Computed values

9R-barium ruthenate [R3̄m, #166] | HSE06+D3 | calculated bandgap 1.4 eV
InOSc₂ [P6₃/mmc, #194] | hybrid DFT (HSE06) | calculated bandgap 0.0 eV